Calculated properties

- In6PSb5 (C2/m): r²SCAN unit cell volume (24 atoms) 648.7 Å³
- GaPdMn2N (P4/mmm): LDA (remark: not the ground state) cell volume (Z = 1) 57.80 Å³, volume per atom 11.56 Å³
- BP (Fmm2): LDA conventional cell volume (8 atoms) 127.2 Å³
- RuSi (F-43m): PBE volume of the unit cell 150.2 Å³, number of formula units Z 4